DFT results

Calculations on cubic OsPbO$_3$ (space group Fd-3m) with DFT (r2SCAN) yield a Pb 6s electron count per atom (filled states) of 1.8, a lead 6s band centre (filled states only, Fermi level at zero) of -7.74 eV, a Pb 6p electron count per atom (filled states) of 1.3, a lead 6p band centre (filled states only, Fermi level at zero) of -3.70 eV, an Os 5d electron count per atom (filled states) of 5.5 and an osmium 5d band centre (filled states only, Fermi level at zero) of -4.38 eV.
With DFT (r2SCAN), we obtain for LiCa2Pt4Ge3 (space group P-4m2) a Pt 5d electron count per atom (filled states) of 9.1, a platinum 5d band centre (filled states only, Fermi level at zero) of -3.80 eV, a Ge 4s electron count per atom (filled states) of 1.5, a germanium 4s band centre (filled states only, Fermi level at zero) of -9.33 eV, a Ge 4p electron count per atom (filled states) of 3.2 and a germanium 4p band centre (filled states only, Fermi level at zero) of -3.88 eV.
Calculations on gamma-MoBi$_2$O$_6$ with DFT (r2SCAN) yield a Bi 6s electron count per atom (filled states) of 1.8, an occupied Bi 6s band centre relative to the VBM of -7.96 eV, a Bi 6p electron count per atom (filled states) of 1.3, an occupied Bi 6p band centre relative to the VBM of -3.37 eV, a Mo 4d electron count per atom (filled states) of 3.4 and an occupied Mo 4d band centre relative to the VBM of -4.52 eV.
Calculations on Ta4ZnAlC2 (space group P-6m2) with DFT (r2SCAN) yield a C 2p electron count per atom (filled states) of 3.3 and a carbon 2p band centre (filled states only, Fermi level at zero) of -5.33 eV.
Calculations on trigonal PtAgNaF$_6$ (space group P-31c) with DFT (r2SCAN) yield an Ag 4d electron count per atom (filled states) of 9.9, an occupied Ag 4d band centre relative to the VBM of -0.81 eV, a Pt 5d electron count per atom (filled states) of 7.4, an occupied Pt 5d band centre relative to the VBM of -3.87 eV, a F 2p electron count per atom (filled states) of 5.6 and an occupied F 2p band centre relative to the VBM of -4.32 eV.
With DFT (r2SCAN), we obtain for SrNiPN (space group P4/nmm) a Ni 3d electron count per atom (filled states) of 8.9, a nickel 3d band centre (filled states only, Fermi level at zero) of -2.56 eV, a P 3p electron count per atom (filled states) of 3.3, a phosphorus 3p band centre (filled states only, Fermi level at zero) of -5.19 eV, a N 2p electron count per atom (filled states) of 4.4 and a nitrogen 2p band centre (filled states only, Fermi level at zero) of -3.51 eV.
With DFT (r2SCAN), we obtain for La2RhIrP2O2 (space group P-4m2) an Ir 5d electron count per atom (filled states) of 7.7, an iridium 5d band centre (filled states only, Fermi level at zero) of -4.23 eV, a P 3p electron count per atom (filled states) of 3.5, a phosphorus 3p band centre (filled states only, Fermi level at zero) of -5.00 eV, an O 2p electron count per atom (filled states) of 4.6 and an oxygen 2p band centre (filled states only, Fermi level at zero) of -4.35 eV.